Calculated properties

YMnAu4 (P4/mmm); r2SCAN meta-GGA; magnitude of ms(Mn) with SOC: 4.26 μ_B
I-AuBr; r2SCAN+rVV10; band gap pressure coefficient: -254 meV/GPa; calculated slope of Eg versus the natural logarithm of volume: 5.22 eV; calculated hydrostatic deformation potential of the lowest direct gap (dE/d ln V): 5.22 eV; bulk modulus under hydrostatic loading: 20.5 GPa
Zr6ZnSb (Fm-3m); r2SCAN+rVV10; calculated energy gap: 0.00 eV
Ba2Zr7O16 (R-3), (0001) surface, ending in 3 O over 3 Zr, from the bulk band edges; HSE06 hybrid DFT; surface ionization energy: 7.37 eV
WO3 (Pbcn), (110) surface, ending in WO0.5 (out of WO) over 0.5 O (out of WO) and 2 O, from the bulk band edges; r2SCAN meta-GGA; surface ionization energy: 8.58 eV
Li₂GeO₃ (Cmc2₁), Cr substitutional on Li (Cr_{Li}); r2SCAN with HSE06 band edges (remark: further charges may be stable); ZPL position for electron capture by a center of charge +2: 2.90 eV; relaxation energy for electron capture in charge state +2: 1.28 eV; avg. phonon energy (e⁻ capture at q = +2): 66 meV; lower limit of the Huang-Rhys parameter for electron capture at q = +2: 19.3; classical barrier for electron capture by multiphonon emission at a center of charge +2: 0.51 eV; peak photon energy emitted if electron capture by the +2 charge state is radiative: 1.62 eV
WMnAl₂ (P4mm); r2SCAN meta-GGA; Fermi-level DOS including spin-orbit effects: 0.26 per eV per atom; binding energy per atom relative to free atoms (SOC included): 4.59 eV/atom
SrNi₃(CO₃)₄ (R32), temp. 300 K; r2SCAN+U; a-axis lattice thermal conductivity of a single 100 nm grain: 2.3 W m⁻¹ K⁻¹; intragrain lattice thermal conductivity along b for a grain size of 100 nm: 2.3 W m⁻¹ K⁻¹; lattice contribution to the thermal conductivity along c within one grain of size 100 nm: 2.4 W m⁻¹ K⁻¹
beta-AgI (P63mc); r2SCAN+rVV10; hole effective mass in the ab plane: 0.96 m_0; hole effective mass along c: 1.4 m_0
Y₂Zr₃Ni₂ (C2/m); r2SCAN meta-GGA (remark: metallic, and in good metals electrons carry most of the heat); Pugh's ductility index (B/G): 2.54; longitudinal sound velocity: 4.35 km s⁻¹; shear sound velocity: 2.21 km s⁻¹; average sound velocity: 2.47 km s⁻¹; θD: 264 K; minimum lattice thermal conductivity κ_min: 0.62 W m⁻¹ K⁻¹
Cs₂LiAlCl₆ (P3̄m1); r2SCAN+rVV10; volume per atom: 26.1 Å^3/atom
NdBiO₂Br₂ (P4mm); HSE06+D3; lattice thermal conductivity along the a axis at 300 K from the Boltzmann transport equation with HSE06: 4.82 W m⁻¹ K⁻¹; HSE06-BTE κl ∥ b at 300 K: 4.82 W m⁻¹ K⁻¹; HSE06 lattice thermal conductivity κ_lat in the c direction at 300 K from the phonon Boltzmann equation: 0.91 W m⁻¹ K⁻¹; four-phonon scattering rate normalized to the total rate for heat-carrying phonons at 300 K (BTE at the HSE06 level): 10.1 %; lattice thermal conductivity (LTC) along the highest-LTC direction, HSE06-BTE, 300 K: 4.82 W m⁻¹ K⁻¹; phonon mean free path at which the normalized cumulative κL reaches 0.5 (BTE with HSE06, T = 300 K): 12.7 nm
BaNpO₄(OH)·H₂O (P1̄), negative charge carriers (e⁻); HSE06 + spin-orbit coupling (remark: The electrons are so heavy that they may hop rather than move in bands, which the calculation assumes); highest power factor normalised by the relaxation time at 300 K: 0.24 ×10¹⁰ W/(m K² s); highest power factor normalised by the relaxation time at 600 K: 0.18 ×10¹⁰ W/(m K² s); highest power factor normalised by the relaxation time at 900 K: 0.16 ×10¹⁰ W/(m K² s)
Na2LiRhH6 (P-3m1); HSE06 hybrid DFT; unit-cell edge length a: 5.204 Å; c-axis length: 4.964 Å; crystallographic density Dx: 2.309 g/cm3; mean nearest-neighbour distance: 1.836 Å; smallest first-neighbour distance of sodium: 2.380 Å; longest Na bond length in the first coordination shell: 2.623 Å
TaCoIr (C2/m); r2SCAN meta-GGA; Vzz at the Ta nucleus: 4.15 ×10²¹ V/m²; magnitude of the Ta quadrupole coupling constant: 318 MHz; highest Ta NQR frequency: 68.2 MHz
CdO (Fm-3m); r2SCAN meta-GGA (remark: may be too low, without LO-TO splitting); high-frequency edge of the phonon DOS: 478 cm-1